DFT results

r²SCAN+rVV10 run on La4SiBi2 (space group I-42d) finished: magnetic moment at the La site = 0.14 μ_B, magnetic moment at the Si site = -0.03 μ_B
revTPSS run on AgAuTe2 (space group P3m1) finished: ΔEf = 0.2 eV/atom
HSE06 run on MgSb (space group Pbca) finished: calculated energy band gap = 0.7 eV
r²SCAN run on tetragonal ZnCaGe2N4 (space group No. 82) finished: abs(CQ) for Zn = 23.3 MHz, highest Zn NQR frequency = 6.98 MHz, principal EFG component Vzz at the N site = -6.11 ×10²¹ V/m², EFG asymmetry parameter η at the N site = 0.48, abs(CQ) for N = 3.02 MHz, highest N NQR frequency = 2.62 MHz
r²SCAN+rVV10 run on orthorhombic PbBrCl (space group No. 62) finished: C11 = 55.3 GPa, C12 = 30.9 GPa, C13 = 22.1 GPa, C22 = 49.9 GPa, C23 = 26.2 GPa, C33 = 56.5 GPa
r²SCAN run on YPd2In (space group Fm-3m) finished: superconducting energy gap = 0.21 meV, superconducting gap spread = 49 %, London length λL = 43 nm, coherence length = 450 nm, phonon-enhanced Sommerfeld coefficient = 7.3 mJ/(K² mol of formula units), N(EF) for both spins = 0.48 per eV per atom
r²SCAN+rVV10 run on triclinic C16H11N3O2 (space group No. 2) finished: electron effective mass = 14.00 m_0
r²SCAN+rVV10 run on cubic SnF3(111)/cuprite Cu2O(111) finished: W_sep = 0.655 J/m^2, d_min (film–substrate) = 1.94 Å, interface dipole potential step ΔV = -0.309 eV
r²SCAN+rVV10 run on triclinic AgRb2PS4 (space group No. 2), at 300 K finished: phonon frequency below which 50% of the heat is carried for a grain size of 100 nm = 25 cm^-1, phonon frequency below which 90% of the heat is carried for a grain size of 100 nm = 124 cm^-1
r²SCAN+rVV10 run on tetragonal In2BiS4 (space group No. 126), neutral Bi monovacancy, Bi-rich finished: formation energy = 2.5 eV
r²SCAN+SOC run on LaPdScTe3 (space group P21/m), electrons (remark: The undoped crystal's own electrons and holes change the coefficient by 10 μV/K or more up to 10²⁰ per cm³ at 300 K, up to 10²⁰ at 600 K and up to 10²⁰ at 900 K, and the second set's often at heavier doping and lower temperature too. Those values hang on the overlap, and on giving electrons and holes the same relaxation time. r2SCAN can close a real gap. HSE06 gives these bands no gap) finished: peak τ-scaled power factor σS²/τ at 300 K = 2.7 ×10¹⁰ W/(m K² s), peak τ-scaled power factor σS²/τ at 600 K = 8.8 ×10¹⁰ W/(m K² s), peak τ-scaled power factor σS²/τ at 900 K = 15 ×10¹⁰ W/(m K² s)
LDA run on orthorhombic As2S5 (space group No. 43) finished: min. optical phonon freq. at Γ (imag. as negative) = 40.26 cm^-1
HSE06 run on rhombohedral GeSiAs2 (space group No. 160) finished: valence-band Nv*K* at the HSE06 level = 1.7, smallest principal hole effective mass (HSE06) = 0.11 m_0, largest eigenvalue of the HSE06 hole effective mass tensor = 0.73 m_0, smallest HSE06-calculated vertical energy distance from the hole band to the next band near the VB edge = 0.91 eV, assured valence-band Fermi surface complexity factor Nv*K* from HSE06 = 1.7, assured valence-band density of states effective mass at the HSE06 level = 0.38 m_0
HSE06 run on hexagonal SnHgCa (space group No. 194) finished: calculated band gap including spin-orbit coupling = 0.00 eV
AM05 run on tetragonal CrMg4STe4 (space group No. 82) finished: mean density of states in a window of roughly ±0.2 eV centred on EF = 0.355 states/eV per atom, degree of spin polarisation around EF = 100 %, max. atomic spin moment ms = 3.617 μ_B
EAM (force field) run on gamma′-Ni3Al (space group Pm-3m), +1.6% uniaxial strain along [111] finished: volume = 11 Å3/atom
r²SCAN run on monoclinic FeSbSe (space group No. 14) finished: rms displacement of Se along the a axis at 298 K = 0.061 Å, rms displacement of Se along the b axis at 298 K = 0.060 Å, 298 K rms displacement ⟨u_c²⟩^(1/2) of selenium atoms = 0.060 Å
r²SCAN run on tetragonal PdFeNb2 (space group No. 123) finished: mean Bader atomic volume of niobium = 14.7 Å^3, mean Bader atomic volume of iron = 13.7 Å^3, mean Bader atomic volume of palladium = 18.6 Å^3
r²SCAN+U run on cubic NiMg3O4 (space group No. 221) finished: per-axis rms displacement of Mg atoms from equilibrium at 298 K = 0.063 Å, per-axis rms displacement of Ni atoms from equilibrium at 298 K = 0.058 Å, per-axis rms displacement of O atoms from equilibrium at 298 K = 0.063 Å
r²SCAN run on orthorhombic Be2Ge3O8 (space group No. 31) finished: ΔEf = -2.1 eV/atom
r²SCAN run on hexagonal Sn2MnZr6 (space group No. 189), at 2 GPa finished: cell parameter a = 7.957 Å, lattice constant c = 3.468 Å, calculated density = 7.334 g/cc, mean NN distance = 2.821 Å, shortest Zr–X distance (X in the first shell) = 2.590 Å, longest center-to-vertex distance in the Zr coordination polyhedron = 3.468 Å
HSEsol run on PtHfS3Se, P atom occupying a Se lattice site in a sheet, 16.7% P (remark: doubtful) finished: conduction band minimum below the vacuum level = 5.3 eV
r²SCAN+rVV10 shifted to the HSE06 gap run on Mg2Ga2S5 (space group P-3m1) finished: calculated optical absorption onset relative to Eg = 0.73 eV, energy at which direct absorption first reaches 10 per micrometre = 4.17 eV, α_dir(589 nm) = 0.00 per μm, maximum theoretical PV efficiency for a 0.5-micrometer-thick absorber (direct absorption only) = 6.4 %
revPBE+D3 run on matlockite-type BiOI finished: highest vibrational frequency at Γ including longitudinal-transverse optical splitting = 479 cm^-1
r²SCAN run on monoclinic PdBaF5(1 0 -2) surface (space group No. 15), terminated by 2 F over BaPdF finished: outward displacement of the outermost F atoms relative to the slab centre = 0.08 Å
r²SCAN+rVV10 run on Al3NO3 glass (remark: a learned potential made the glass) finished: ρ = 3.16 g/cc
r²SCAN run on trigonal Mo4NbZr (space group No. 164), on the lattice of WNbMo4 (remark: without LO-TO splitting) finished: highest Γ-point phonon frequency = 291 cm^-1
r²SCAN+U run on monoclinic Co4Y2Ba6O15 (space group No. 13) finished: electron effective mass along the a axis = 8.9 m_0
SevenNet-l3i5 (machine-learned potential) run on trigonal Zn2MgAs2 (space group No. 164) finished: bulk modulus = 56 GPa
PBEsol run on Cd5Al2 (space group C2/c) finished: volume = 20 Å3/atom
r²SCAN+rVV10 run on hexagonal MoWSe3S (space group No. 187), at 600 K finished: frequency at 50% cumulative lattice thermal conductivity = 75 cm^-1, frequency at 90% cumulative lattice thermal conductivity = 129 cm^-1
r²SCAN+U+rVV10 run on rhombohedral Cr11O15Cl3 (space group No. 148) finished: sliding energy barrier = 0.94 meV Å⁻²